Computed values

rhombohedral Si2CGe (R3m, #160)
functional: GGA-PBEsol
volume of the unit cell (hexagonal axes, 12 atoms): 177.0 Å³